According to r²SCAN+U, scaled to measurement, hexagonal rubidium magnesium fluoride has a Mn²⁺ emission energy (r2SCAN+U) of 2.10 eV.
According to r²SCAN+U, scaled to measurement, NbTi$_8$AlCa$_{10}$Si$_{10}$O$_{50}$ in P$\bar{1}$ has a Mn²⁺ emission energy (r2SCAN+U) of 1.95 eV.
At the r²SCAN+U, scaled to measurement level, ZnCaSi$_2$O$_6$ clinopyroxene shows a Mn²⁺ emission energy (r2SCAN+U) of 1.82 eV.